Calculated properties

Task: estimate the r2SCAN+SOC result for Ga4Al4Ti4Cd3Li in No. 42 (remark: doubtful: it includes the strain energy of another functional's geometry).
Answer: formation energy -0.3 eV/atom

Task: estimate the LDA result for Cu4Ni3Rh in No. 139.
Answer: density of states within about 0.2 eV of the Fermi level 1.549 states/eV per atom, spin polarisation near the Fermi level -32.77 % and largest spin moment on one atom 0.368 μB

Q: What does LDA give for wurtzite ZnO in P63mc (-2.4% biaxial strain in the (10-10) plane)?
A: The lowest optical phonon at the zone centre (negative if imaginary) is 79.44 cm⁻¹.

Task: estimate the PET-OMat-S (machine-learned potential) result for Y2NiPdSn in Imm2.
Answer: lowest optical phonon at the zone centre (negative if imaginary) 78.21 cm⁻¹

Q: What does r2SCAN give for the (211) surface plane of Be4FeNb in No. 216?
A: The surface energy is 2.6 J/m2.

Task: estimate the r2SCAN result for Sn2Ni2Mg in No. 59.
Answer: unscreened plasma energy of free electrons 5.19 eV, least unscreened plasma energy over polarisations 3.77 eV, lowest plasmon 14.73 eV, plasmonic quality −ε1/ε2 at 633 nm 0.19, sunlight absorbed by an opaque piece 42 % and daylight through a 10 nm film 29 %

Task: estimate the r2SCAN result for Nb6NiRu in I4/mmm.
Answer: width of hyperbolic range 0.00 eV and mean interband ε2 from 800 to 2500 nm 73

Task: estimate the r2SCAN result for Ge3SiO8 in Cmmm (temperature: 300).
Answer: lattice thermal conductivity along c at 300 K by the Boltzmann equation in r2SCAN 47.54 W/(m K)

Task: estimate the r2SCAN result for In2SrGeSi in No. 156.
Answer: states at the Fermi level 0.081 per eV per atom

Task: estimate the r2SCAN result for ordered PtCd0.5Zn0.5 in No. 123.
Answer: unscreened plasma energy of free electrons 7.18 eV, least unscreened plasma energy over polarisations 6.73 eV, plasmonic quality −ε1/ε2 at 633 nm 0.43, sunlight absorbed by an opaque piece 35 %, daylight through a 10 nm film 30 % and width of hyperbolic range 0.00 eV

Task: estimate the r2SCAN+rVV10 result for C12H12ClNO5 in No. 4.
Answer: energy above hull 249 meV/atom, cohesive energy 4.91 eV/atom and density 1.59 g/cm³

Q: What does r2SCAN give for IrCdAsO6 in No. 163?
A: The nearest neighbours (As–O) is 1.85 Å, the nearest neighbours (Ir–O) is 1.96 Å and the nearest neighbours (Cd–O) is 2.31 Å.

Task: estimate the TASK result for Be2LiNaSb2 in No. 164 (remark: doubtful).
Answer: mean electron effective mass 0.38 m_e

Q: What does r2SCAN give for AlSrF6 in No. 166?
A: The interband ε2 (3 eV) is 0.11 and the interband ε2 (5 eV) is 0.00.

Task: estimate the r2SCAN result for MnCo in Cmmm.
Answer: net magnetic moment 0.0 μB/atom

Q: What does r2SCAN with HSE06 band edges give for interstitial H in Sr2CaMoO6 in P21/c (in the growth that favours it most) (remark: further charges may be stable)?
A: The formation energy with Fermi level at valence band top (charge +1) is -2.15 eV and the formation energy with Fermi level at valence band top (charge 0) is 0.94 eV.

Q: What does r2SCAN give for Zr4BN in No. 65 (spin-orbit: if heavy)?
A: The phonon-limited resistivity at 300 K along the best direction in r2SCAN, with any correction for spin-orbit coupling is 29.27 μΩ cm, the ratio of the highest to the lowest resistivity by direction in r2SCAN, with any correction for spin-orbit coupling is 1.99, the phonon-limited resistivity at 77 K by Ziman's formula is 5.60 μΩ cm, the rise of the phonon-limited resistivity with temperature at 300 K in r2SCAN, with any correction for spin-orbit coupling is 0.391 % per K, the Drude lifetime of the electrons at 300 K in r2SCAN, with any correction for spin-orbit coupling is 9.1 fs and the plasma energy in r2SCAN, with any correction for spin-orbit coupling is 3.61 eV.

Task: estimate the PET-OMAD-S (machine-learned potential) result for PbCaK2Br6 in No. 146.
Answer: lowest optical phonon at the zone centre (negative if imaginary) 43.62 cm⁻¹

Task: estimate the r2SCAN result for Al16Ru7Ti6 in No. 225.
Answer: nearest neighbours (Ru–Al) 2.47 Å and nearest neighbours (Ti–Al) 2.78 Å

Q: What does r2SCAN give for Pt5P5HS5Cl2 in Pc?
A: The calculated band gap is 2.0 eV.

Q: What does r2SCAN give for Ti3Mo3Ga2 in R32?
A: The site moments (Ti) is 0.14 μB and the site moments (Mo) is -0.04 μB.

Task: estimate the r2SCAN+rVV10 result for RbO3 in No. 4 (remark: the magnetic order is undecided).
Answer: net magnetic moment 0.0 μB/atom

Task: estimate the r2SCAN+rVV10 result for R-3m Sb2Te3(0001) on P21/m V2O5(001).
Answer: work of separation 0.405 J/m², shortest distance across 2.96 Å and interface dipole -2.72 eV

Task: estimate the r2SCAN+SOC result for Ti2AcNaO6 in No. 44.
Answer: valence spin splitting 6 meV and conduction spin splitting 0.00 meV